First-principles data

Formula & Space group & Functional & Remark & Result \\
\hline
TiNb3Co4 & P4/mmm & DFT (LDA) & another spin order may be lower & net magnetic moment 0.82 μB/formula unit \\
tetragonal InTe & I4/mcm & DFT-HSE06 & - & magnetic moment per formula unit 0.00 μB \\
VWFe2Co8 & P-4m2 & DFT-PBEsol & doubtful; another spin order may be lower & total spin moment 11.56 μB per formula unit \\
BiAgP2Se6 & R-3 & r2SCAN+D4 & - & net moment per formula unit 0.00 μB \\
AlZnCa & Pnma & DFT-r2SCAN & - & net magnetic moment 0.00 μB per formula unit \\
CoHf8Si3 & P422 & DFT-r2SCAN & - & total magnetic moment 0.00 μB per formula unit \\
Co3Mn2Pd2Ni & P-4m2 & WC & another spin order may be lower & magnetic moment per formula unit 11.68 μB \\
Ni2Te3O10Se & Pnma & r2SCAN+U & - & net magnetic moment 0.00 μB/formula unit \\
SrAu3Ge & P4/nmm & DFT-r2SCAN & - & total spin moment per formula unit 0.00 μB \\
CoSbF5 & C2/c & r2SCAN+U & - & total spin moment 0.00 μB per formula unit \\
Rh2O3(II)-type Fe2O3 & Pbcn & DFT-PBEsol & other calculations of this phase find no net moment & net moment per formula unit 2.00 μB \\
MgIr4GaAl2 & P4/mmm & DFT-r2SCAN & - & magnetic moment 0.00 μB per formula unit \\
Tl2TcSc6 & P-62m & DFT-r2SCAN & - & total magnetic moment 1.65 μB per formula unit \\
C14 Laves phase Tc2Sc & P63/mmc & DFT-r2SCAN & - & magnetic moment per formula unit 0.00 μB \\
CuFeHf2 & P4/mmm & DFT-r2SCAN & another spin order may be lower & magnetic moment per formula unit 0.55 μB \\
NiLu2Si4O12 & C2/m & DFT-r2SCAN & another spin order may be lower & total spin moment 1.99 μB per formula unit \\
Ru3La8I4 & R-3m & r2SCAN+rVV10 & - & net moment per formula unit 0.00 μB \\
Ba3BO3P & P63/mmc & r2SCAN+rVV10 & - & magnetic moment 0.00 μB per formula unit \\
FeSrF4 & Cmc21 & DFT-r2SCAN & - & magnetic moment 0.00 μB/formula unit \\
Co3FeZr2 & R-3m & DFT-PBE & - & total magnetization 3.02 μB per formula unit \\
Ti5Ge3 & P63/mcm & HSEsol & - & total magnetic moment 0.00 μB/formula unit \\
LaBa3Sb3 & R3c & r2SCAN+rVV10 & - & total magnetic moment 0.00 μB per formula unit \\
TaIBr4 & P-1 & HSEsol & - & total magnetic moment per formula unit 0.00 μB \\
Bi2Co2VTi & P-4m2 & r2SCAN+rVV10 & doubtful; another spin order may be lower & total magnetic moment per formula unit 1.00 Bohr magnetons \\